Computed values

CrMoSi4C6 (#156); DFT (PBEsol) (remark: another spin order may be lower); magnetic moment 1.94 μB per formula unit
Hf36Sn18GeP17 (#164); DFT (r2SCAN); magnetic moment 0.00 μB per formula unit
YCo2H6 (Fm-3m); DFT (PBEsol); magnetic moment 0.00 μB per formula unit
BaLaRh2Si2 (#99); r²SCAN+rVV10; magnetic moment 0.00 μB per formula unit
Mg3HgO4 (#31); hybrid DFT (HSE06); magnetic moment 0.00 μB per formula unit
RuO2 (I41/amd); DFT (r2SCAN); magnetic moment 0.00 μB per formula unit
YHfCu4 (#123); DFT (r2SCAN); magnetic moment 0.00 μB per formula unit
K2TlCl3 (#123); r²SCAN+rVV10; magnetic moment 0.00 μB per formula unit
TiVAl2 (#123); DFT (r2SCAN); magnetic moment 0.00 μB per formula unit
aluminum oxide bromide (#59); DFT (PBE); magnetic moment 0.00 μB per formula unit
La2Rh3Al (#166); DFT (r2SCAN); magnetic moment 0.00 μB per formula unit
Ac2GeBr2 (R-3m); r²SCAN+rVV10; magnetic moment 0.00 μB per formula unit
CrSn2 (#181); DFT (PBE) (remark: not the ground state); magnetic moment 3.16 μB per formula unit
V2MnFe (#123); DFT (r2SCAN) (remark: doubtful); magnetic moment 0.77 μB per formula unit
ErFe2Ge2C (#123); DFT (r2SCAN) (remark: 4f moments left out; the magnetic order is undecided); magnetic moment 0.00 μB per formula unit
BaSbO2I (#129); r²SCAN+rVV10; magnetic moment 0.00 μB per formula unit
Hf2NbIn (#123); DFT (r2SCAN); magnetic moment 0.00 μB per formula unit
ZrTiCoSi2 (I-4m2); DFT-LDA; magnetic moment 0.00 μB per formula unit
Co7Au2 (#162); PBEsol+SOC (remark: another spin order may be lower); magnetic moment 11.63 μB per formula unit
yttrium oxide iodide (#129); DFT (r2SCAN); magnetic moment 0.00 μB per formula unit
Gd3ScO6 (#36); DFT (r2SCAN) (remark: the magnetic order is undecided); magnetic moment 0.00 μB per formula unit
BaAgGe3 (#107); DFT (r2SCAN); magnetic moment 0.00 μB per formula unit
La2Pd9Al8 (#166); DFT (PBE); magnetic moment 0.00 μB per formula unit
Sc2GaSe2F5 (#119); DFT (r2SCAN); magnetic moment 0.00 μB per formula unit